DFT-LDA predicts that GaBNSb (space group R3m) has a cell volume (hexagonal axes) of 177.4 Å³ and a number of atoms in the cell of 12.

r2SCAN+rVV10 predicts that Co3TiS5 (space group P-6m2) has a unit cell volume (Z = 1) of 154.5 Å³.

DFT (PBEsol) predicts that AgSbSe2 (space group R-3m) has a volume of the conventional unit cell (hexagonal axes, Z = 3) of 273.0 Å³.

r2SCAN meta-GGA predicts that V2Fe (space group Cmcm) has a unit cell volume of 143.8 Å³, a number of formula units Z of 4 and a volume per atom of 11.98 Å³.

optB86b-vdW gives monoclinic GeAs a volume of the unit cell (Z = 12) of 561.8 Å³.

r2SCAN+D4 predicts that HoAu3 (space group Pmmn) has a cell volume V of 154.1 Å³ and a number of atoms in the cell of 8.

r2SCAN meta-GGA gives ScMg5 (space group C2/m) a conventional cell volume (12 atoms) of 274.2 Å³.

r2SCAN+rVV10 predicts that (CH3NH3)2KRuBr6 (space group P-3m1) has a unit cell volume of 352.3 Å³, a number of atoms in the cell of 24 and a volume per atom of 14.68 Å³.

r2SCAN meta-GGA predicts that ZrTi3Si4 (space group Cmc2_1) has a cell volume V of 497.8 Å³, a number of formula units Z of 4 and a volume per atom of 15.56 Å³.

HSE06 hybrid DFT predicts that β-HgO2 has a unit-cell volume (12 atoms) of 191.0 Å³.

HSE06 hybrid DFT gives Y3Co7Pt2 (space group R-3m) a cell volume (hexagonal axes, 36 atoms) of 596.1 Å³.

DFT (PBE) gives CdAl4 (space group R-3m) a volume of the conventional unit cell (hexagonal axes) of 270.6 Å³, a number of atoms in the cell of 15 and a volume per atom of 18.04 Å³.